Calculations on triclinic BeMg15Ge16Sb31P [P1, #1] with HSEsol yield a theoretical energy band gap of 0.9 eV.

Calculations on LiLa(CN2)2 [P21/m] with r2SCAN yield a one-dimensional r.m.s. amplitude of vibration of lithium atoms at 0 K of 0.085 Å, a one-dimensional r.m.s. amplitude of vibration of lanthanum atoms at 0 K of 0.034 Å, a one-dimensional r.m.s. amplitude of vibration of carbon atoms at 0 K of 0.058 Å and a one-dimensional r.m.s. amplitude of vibration of nitrogen atoms at 0 K of 0.064 Å.